First-principles data

Q: What does r2SCAN give for tetragonal Pd-Au-Zn compound PdAu2Zn5 (space group I4/mmm)?
A: The shear modulus μ is 30.0 GPa, the Young modulus is 83.6 GPa, the transverse contraction ratio is 0.39, the mass density is 11.6 g cm⁻³, the bulk modulus under hydrostatic loading is 131 GPa and the Ranganathan–Ostoja-Starzewski anisotropy index is 8.8.

Q: What does optB88-vdW give for orthorhombic Cu-Pt-Sn compound CuPtSn8 (space group C222)?
A: The mean density of states in a window of roughly ±0.4 eV centred on EF is 0.424 states/eV per atom.